Computed values

Crystal	Space group	System	Theory	Result
(11-20) rhombohedral Pb2STe surface	R3m, no. 160	slab thickness = 12.8 Å	DFT (PBEsol)	calculated minimum direct band gap 1.228 eV
(100) CsCl-type YbPd surface	-	outermost layer a half-occupied layer of Pd, subsurface Yb	r2SCAN meta-GGA	scalar surface stress ½ Tr f (positive if tensile) -0.8 N/m